triclinic B₂BaGeSe₆ (space group P1, no. 1) by r²SCAN => mean on site force constant (Ba) 39 N/m, mean on site force constant (Ge) 219 N/m, mean on site force constant (B) 193 N/m, mean on site force constant (Se) 149 N/m
Ag2HgSiTe2Se2 (space group C2) by r²SCAN+rVV10 => mean on site force constant (Ag) 52 N/m, mean on site force constant (Hg) 57 N/m, mean on site force constant (Si) 197 N/m, mean on site force constant (Te) 116 N/m, mean on site force constant (Se) 124 N/m
Sr3NiScO6 (space group C2/c) by r²SCAN+U => mean on site force constant (Sr) 129 N/m, mean on site force constant (Ni) 366 N/m, mean on site force constant (Sc) 271 N/m, mean on site force constant (O) 151 N/m
AlB2-type vanadium diboride (space group P6/mmm, no. 191) by r²SCAN => mean on site force constant (V) 255 N/m, mean on site force constant (B) 309 N/m
triclinic Lu₂O₇V₂ (space group P1, no. 1) by r²SCAN+U => mean on site force constant (Lu) 239 N/m, mean on site force constant (V) 525 N/m, mean on site force constant (O) 204 N/m
orthorhombic chromium antimonate (CrSbO₄) (space group Cmmm, no. 65) by r²SCAN+U => mean on site force constant (Cr) 358 N/m, mean on site force constant (Sb) 575 N/m, mean on site force constant (O) 262 N/m
trigonal Mg₂SeTe (space group P3m1, no. 156) by r²SCAN+rVV10 => mean on site force constant (Mg) 87 N/m, mean on site force constant (Te) 105 N/m, mean on site force constant (Se) 98 N/m
rhombohedral F₈MgNi₃ (space group R-3m, no. 166) by r²SCAN+U+rVV10 => mean on site force constant (Mg) 187 N/m, mean on site force constant (Ni) 241 N/m, mean on site force constant (F) 133 N/m
trigonal F₁₈InSb₃ (space group P-3c1, no. 165) by r²SCAN+rVV10 => mean on site force constant (In) 319 N/m, mean on site force constant (Sb) 789 N/m, mean on site force constant (F) 170 N/m
orthorhombic ClGdO₃Se (space group Pnma, no. 62) by r²SCAN => mean on site force constant (Gd) 203 N/m, mean on site force constant (Se) 544 N/m, mean on site force constant (Cl) 52 N/m, mean on site force constant (O) 229 N/m
cubic iridium trifluoride (IrF₃) (space group Fd-3m, no. 227) by r²SCAN => mean on site force constant (Ir) 609 N/m, mean on site force constant (F) 188 N/m
rhombohedral nickel trifluoride (NiF₃) (space group R-3, no. 148) by r²SCAN+U => mean on site force constant (Ni) 458 N/m, mean on site force constant (F) 161 N/m
cryolite-type sodium hexafluorochromate(III) by r²SCAN+U => mean on site force constant (Na) 59 N/m, mean on site force constant (Cr) 484 N/m, mean on site force constant (F) 119 N/m
rhombohedral Hf₂N₂Zr (space group R-3m, no. 166) by r²SCAN => mean on site force constant (Hf) 213 N/m, mean on site force constant (Zr) 250 N/m, mean on site force constant (N) 189 N/m
tetragonal pentatungsten trisilicide (W₅Si₃) (space group I4/mcm, no. 140) by r²SCAN => mean on site force constant (W) 249 N/m, mean on site force constant (Si) 224 N/m
skippenite (Bi₂Se₂Te) by r²SCAN+rVV10 => mean on site force constant (Bi) 78 N/m, mean on site force constant (Te) 70 N/m, mean on site force constant (Se) 70 N/m
Ni2CrTi3(PO4)6 (space group R3) by r²SCAN+U => mean on site force constant (Ni) 132 N/m, mean on site force constant (Cr) 385 N/m, mean on site force constant (Ti) 392 N/m, mean on site force constant (P) 982 N/m, mean on site force constant (O) 353 N/m
PbFCl-type calcium hydride chloride (space group P4/nmm, no. 129) by r²SCAN => mean on site force constant (Ca) 88 N/m, mean on site force constant (H) 53 N/m, mean on site force constant (Cl) 60 N/m